{"formula": "TaVSe5", "sg": "I4mm", "xc": "PBE", "volume of the unit cell (Z = 2) [Å³]": 528.4, "volume per atom [Å³]": 37.74}
{"formula": "Br1 Cl1 Li2", "sg": "R3̄m", "xc": "PET-OMAD-S (machine-learned potential)", "volume of the conventional unit cell (hexagonal axes, 12 atoms) [Å³]": 216.2}
{"formula": "B1 Hf1 Na1 O4", "sg": "I4̄", "xc": "MACE-MPA-0 (machine-learned potential)", "volume of the unit cell (Z = 2) [Å³]": 196.5, "volume per atom [Å³]": 14.04}
{"formula": "Mg2 S3 Se1 Zn2", "sg": "Amm2", "xc": "PBEsol", "conventional cell volume (16 atoms) [Å³]": 346.5}
{"formula": "Cr9 Mo3 W1", "sg": "R3m", "xc": "HSEsol", "unit-cell volume (hexagonal axes) [Å³]": 483.3, "number of atoms in the cell": 39}
{"formula": "La1 O3 Y1", "sg": "P2₁/m", "xc": "LDA", "unit cell volume (10 atoms) [Å³]": 141.9}
{"formula": "Cr5 Mo1 O24 Sc4", "sg": "P1", "xc": "r²SCAN+rVV10", "unit cell volume [Å³]": 455.9, "number of formula units Z": 1}
{"formula": "Al3 B3 N4 Sb2", "sg": "Amm2", "xc": "PBE+D3(BJ)", "conventional cell volume [Å³]": 324.4, "number of atoms in the cell": 24}
{"formula": "Li1 S1 Te2", "sg": "Cm", "xc": "r²SCAN+SOC", "unit-cell volume (8 atoms) [Å³]": 213.2}
{"formula": "Ga2 In1 Sb3", "sg": "P3m1", "xc": "PBEsol", "unit-cell volume [Å³]": 367.4, "number of formula units Z": 2}
{"formula": "Ba15CdO4F24", "sg": "Cm", "xc": "r²SCAN", "conventional cell volume (88 atoms) [Å³]": 1852}
{"formula": "Cu2ZrAs2", "sg": "P-3m1", "xc": "PET-OMAD-S (machine-learned potential)", "unit cell volume [Å³]": 83.53, "number of atoms in the cell": 5}